{"compound": "NbO2", "space_group": "P21/c", "method": "r2SCAN + SOC", "remark": "The undoped crystal's own electrons and holes change the coefficient by 10 μV/K or more up to 10¹⁹ per cm³ at 600 K and up to 10²⁰ at 900 K, and the second set's often at heavier doping and lower temperature too. Those values, of which some even have their sign reversed, hang on the gap, and on giving electrons and holes the same relaxation time. r2SCAN usually makes a gap too narrow. HSE06 gives these bands a gap of 1.16 eV", "smallest eigenvalue of the σ/τ tensor at zero doping and 300 K [×10¹⁸ per Ω m s]": 0.0012, "smallest eigenvalue of the σ/τ tensor at zero doping and 600 K [×10¹⁸ per Ω m s]": 0.17, "smallest eigenvalue of the σ/τ tensor at zero doping and 900 K [×10¹⁸ per Ω m s]": 1.2}
{"compound": "NaBa4CuO4(CO3)2", "space_group": "I-42m", "method": "r2SCAN + SOC", "undoped electrical conductivity over relaxation time along the a axis at 900 K [×10¹⁸ per Ω m s]": 0.0011, "undoped electrical conductivity over relaxation time along the c axis at 900 K [×10¹⁸ per Ω m s]": 5.7e-07}
{"compound": "Ag2ZnSnTe3S", "space_group": "Cm", "method": "r2SCAN + SOC", "remark": "The undoped crystal's own electrons and holes change the coefficient by 10 μV/K or more up to 10¹⁹ per cm³ at 300 K, up to 10²⁰ at 600 K and up to 10²⁰ at 900 K, and the second set's often at heavier doping and lower temperature too. Those values, of which some even have their sign reversed, hang on the gap, and on giving electrons and holes the same relaxation time. r2SCAN usually makes a gap too narrow. HSE06 gives these bands a gap of 0.39 eV", "conductivity-to-relaxation-time ratio (undoped, most conductive direction, 300 K) [×10¹⁸ per Ω m s]": 0.77, "conductivity-to-relaxation-time ratio (undoped, most conductive direction, 600 K) [×10¹⁸ per Ω m s]": 2.9, "conductivity-to-relaxation-time ratio (undoped, most conductive direction, 900 K) [×10¹⁸ per Ω m s]": 6.8, "second-largest principal value of intrinsic σ/τ at 300 K [×10¹⁸ per Ω m s]": 0.33, "second-largest principal value of intrinsic σ/τ at 600 K [×10¹⁸ per Ω m s]": 1.4, "second-largest principal value of intrinsic σ/τ at 900 K [×10¹⁸ per Ω m s]": 3.6}
{"compound": "YAgCr2O8", "space_group": "I-4", "method": "r2SCAN + SOC", "remark": "The undoped crystal's own electrons and holes change the coefficient by 10 μV/K or more up to 10¹⁸ per cm³ at 900 K, and the second set's often at heavier doping and lower temperature too. Those values hang on the gap, and on giving electrons and holes the same relaxation time. r2SCAN usually makes a gap too narrow. HSE06 gives these bands a gap of 2.37 eV; The holes are so heavy that they may hop rather than move in bands, which the calculation assumes", "intrinsic conductivity per unit relaxation time (σ/τ) at T = 900 K [×10¹⁸ per Ω m s]": 0.0035}
{"compound": "ZrNiGe", "space_group": "Pnma", "method": "HSE06 + SOC", "undoped electrical conductivity over relaxation time along the a axis at 300 K [×10¹⁸ per Ω m s]": 17, "undoped electrical conductivity over relaxation time along the a axis at 600 K [×10¹⁸ per Ω m s]": 19, "undoped electrical conductivity over relaxation time along the a axis at 900 K [×10¹⁸ per Ω m s]": 23, "intrinsic b-axis conductivity normalised by the relaxation time τ at 300 K [×10¹⁸ per Ω m s]": 43, "intrinsic b-axis conductivity normalised by the relaxation time τ at 600 K [×10¹⁸ per Ω m s]": 46, "intrinsic b-axis conductivity normalised by the relaxation time τ at 900 K [×10¹⁸ per Ω m s]": 53}
{"compound": "pyrite-type OsS2", "method": "HSE06 + SOC", "intrinsic conductivity per unit relaxation time (σ/τ) at T = 600 K [×10¹⁸ per Ω m s]": 0.018, "intrinsic conductivity per unit relaxation time (σ/τ) at T = 900 K [×10¹⁸ per Ω m s]": 0.28}
{"compound": "LaInSe2", "space_group": "Amm2", "method": "HSE06 + SOC", "undoped electrical conductivity over relaxation time along the a axis at 300 K [×10¹⁸ per Ω m s]": 0.0056, "undoped electrical conductivity over relaxation time along the a axis at 600 K [×10¹⁸ per Ω m s]": 0.34, "undoped electrical conductivity over relaxation time along the a axis at 900 K [×10¹⁸ per Ω m s]": 1.7, "intrinsic b-axis conductivity normalised by the relaxation time τ at 300 K [×10¹⁸ per Ω m s]": 0.0048, "intrinsic b-axis conductivity normalised by the relaxation time τ at 600 K [×10¹⁸ per Ω m s]": 0.30, "intrinsic b-axis conductivity normalised by the relaxation time τ at 900 K [×10¹⁸ per Ω m s]": 1.5}
{"compound": "Ag5(PO4)Se", "space_group": "P4/nmm", "method": "HSE06 + SOC", "undoped electrical conductivity over relaxation time along the a axis at 900 K [×10¹⁸ per Ω m s]": 0.0021, "undoped electrical conductivity over relaxation time along the c axis at 900 K [×10¹⁸ per Ω m s]": 0.0013}